DFT results

At the DFT-r2SCAN level, tetragonal CaAg₂Ge₂ (P4/nmm, #129) shows a density of states at the Fermi level of 0.36 per eV per atom.
At the MACE-MPA-0 (machine-learned potential) level, Mn5Ga2Al (I4/mmm) (remark: not the ground state) shows an elastic constant C44 of 107.6 GPa, a polycrystalline Poisson's ratio ν (Hill average) of 0.296, a polycrystalline longitudinal elastic wave velocity vl of 5.400 km s⁻¹, an isotropic aggregate VS of 2.906 km s⁻¹ and a θD from elastic constants of 409.0 K.
According to r2SCAN+U, trigonal KMnNpCl₆ (P3̄1c, #163) has an enthalpy of formation of -2.1 eV/atom.
At the DFT-r2SCAN level, tetragonal VNiZn₂ (P4mm, #99) shows an absolute value of the nuclear quadrupole coupling constant of nickel of 1.97 MHz and a highest zero-field quadrupole resonance frequency of the Ni nuclei of 0.985 MHz.
According to r2SCAN+U, Cr2O(PO4) (C2/c) has a Néel transition temperature of 142 K, a mean-field transition temperature TMF of 399 K, a Weiss temperature θW of -378 K, a magnon bandwidth of 61 meV, a highest magnon speed of 16 km s⁻¹ and a smallest spin wave velocity of 6.7 km s⁻¹.
At the r2SCAN+rVV10 with HSE06 band edges level, the Ir(110) [Fm3̄m]/YScO₃(100) [Pnma] contact (remark: this method failed a lab check: a barrier's change between two metals on one substrate) shows an Ec − EF at the interface of 3.15 eV and an EF − Ev at the interface of 3.15 eV.
According to DFT-r2SCAN, hexagonal VIrSi (P6̄m2, #187) has a density of states at the Fermi level with spin-orbit coupling of 0.62 per eV per atom and a cohesive energy per atom with spin-orbit coupling (SOC) of 5.88 eV/atom.
At the GFN1-xTB (tight binding) level, NiSi2 (Fm-3m) (+2% uniaxial strain along [110]) shows a softest optical mode frequency at q = 0 (negative if unstable) of 154.2 1/cm.